DFT results

According to r2SCAN+rVV10, Hg₃K₂Ge₂Se₈ (Aea2, No. 41) has a ΔE(VB1–VB2) of 0.04 eV.

At the PBEsol level, Sc2HfIr2 (P-3m1) (+2.25% uniaxial strain along [11-20], other dimensions held) shows a lowest optical-branch frequency at the BZ center (negative for an imaginary mode) of 114.0 cm⁻¹.

According to r2SCAN, Ba2InGe3 (Cm) has a 5p orbital population per Ba atom (occupied states) of 5.9, a normalized first moment of the occupied Ba 5p projected density of states about EF of -13.85 eV, a 5s orbital population per In atom (occupied states) of 1.3, a normalized first moment of the occupied In 5s projected density of states about EF of -5.72 eV, a 5p orbital population per In atom (occupied states) of 2.4 and a normalized first moment of the occupied In 5p projected density of states about EF of -2.69 eV.

According to r2SCAN, from the Fermi surface, Hg₆LaCa (P6̄m2, No. 187) has a ⟨ωp⟩ of 4.48 eV.

At the PBEsol level, Zr₃HfSc (Cm, No. 8) shows a mean atomic volume of 22.1 Å³ per atom.

According to r2SCAN, SrCa2GeS4 (P31) has an ion-clamped dielectric constant (r²SCAN) of 5.74.

At the r2SCAN level, Rh2O3(II)-type In₂O₃ shows an ion-clamped dielectric constant (r²SCAN) of 4.68. In experiments on In2O3 (Ia-3), the electronic permittivity is 4.08 (single crystal).

According to r2SCAN+U+rVV10, MnFr₃O₄ (Imm2, No. 44) has a paramagnetic Curie–Weiss temperature of -1.4 K.

At the r2SCAN level, BiGaNi₂Ti₂ (I4̄2d, No. 122) (absolute temperature 300 K) shows a 3rd-order/2nd-order force ratio in percent for thermal displacements with classical statistics of 14, a percentage of the inverse lifetime of heat-carrying phonons due to four-phonon collisions of 2 and a percentage of κ_lat carried by phonon coherences of 2.

At the r2SCAN level, W₃Ta (R3̄m, No. 166) (remark: metallic, and in good metals electrons carry most of the heat) shows a B/G of 2.23, a longitudinal sound velocity of 5.00 km s⁻¹, a shear sound velocity of 2.65 km s⁻¹, an average sound velocity of 2.96 km s⁻¹, a ΘD of 347 K and a glass limit of κ_lat of 0.89 W m-1 K-1.

At the HSE06+SOC level, electrons in Zn₂Li₃SbO₆ (C2/m, No. 12) shows a largest ratio of power factor to scattering time at room temperature of 2.7 ×10¹⁰ W/(m K² s), a largest ratio of power factor to scattering time at 600 K of 7.5 ×10¹⁰ W/(m K² s) and a largest ratio of power factor to scattering time at 900 K of 13 ×10¹⁰ W/(m K² s).

At the r2SCAN level, InPb₂LiO₆ (R3, No. 146) shows a mh (∥ ab) of 4.9 m₀ and a c-axis hole mass mh,c of 3.4 m₀.